First-principles data

When SrAg2SnSe2S2 (C2) is calculated with r²SCAN+rVV10 shifted to the HSE06 gap, the calculated onset above band gap is 1.25 eV, the onset of direct absorption at 10 per μm is 2.68 eV, the direct absorption at 589 nm is 1.2 per μm and the efficiency of an ideal solar cell 0.5 μm thick by direct absorption is 7.7 %.
We ran r²SCAN+rVV10 on PtAu2Sb6 (P-31m) and found that its electrons per atom (filled shells, Pt 5d) is 9.0, its band centre from the Fermi level (filled shells, Pt 5d) is -3.95 eV, its electrons per atom (filled shells, Au 5d) is 9.5, its band centre from the Fermi level (filled shells, Au 5d) is -5.62 eV, its electrons per atom (filled shells, Sb 5s) is 1.8 and its band centre from the Fermi level (filled shells, Sb 5s) is -9.49 eV.